Y₉Mg₅Pt₄ in P4/mmm, no. 123 by DFT-r2SCAN → electronic DOS at the Fermi energy 0.75 per eV per atom
Mg₃Cu₂Zn₉ in Immm, no. 71 by DFT-r2SCAN → electronic DOS at the Fermi energy 0.25 per eV per atom
YMn₂PN in Cmcm, no. 63 by DFT-r2SCAN → electronic DOS at the Fermi energy 0.42 per eV per atom
Sc₂MoInC in P4/mmm, no. 123 by DFT-r2SCAN → electronic DOS at the Fermi energy 0.47 per eV per atom
LaMgGeSi in I4₁/amd, no. 141 by DFT-r2SCAN → electronic DOS at the Fermi energy 0.21 per eV per atom
ScNi3Ge2 in P63/mmc by DFT-r2SCAN → electronic DOS at the Fermi energy 0.56 per eV per atom
Pd₂Bi in Cmc2₁, no. 36 by DFT-r2SCAN → electronic DOS at the Fermi energy 0.27 per eV per atom
CuNbSe2 in P21/m by DFT-r2SCAN → electronic DOS at the Fermi energy 0.30 per eV per atom
CuGaTiTe3 in P21/m by r²SCAN+rVV10 → electronic DOS at the Fermi energy 0.10 per eV per atom
SbAs₂P in R3m, no. 160 by r²SCAN+rVV10 → electronic DOS at the Fermi energy 0.087 per eV per atom
Hf₃C₂N in P3̄m1, no. 164 by DFT-r2SCAN → electronic DOS at the Fermi energy 0.15 per eV per atom
NbNi₁₅Cu₄ in P4/mmm, no. 123 by DFT-r2SCAN → electronic DOS at the Fermi energy 0.74 per eV per atom